Calculated properties

* tetragonal Hf1 Pd5 Zn1 in P4/mmm: DFT (PBEsol) unit-cell volume (7 atoms) 110.2 Å³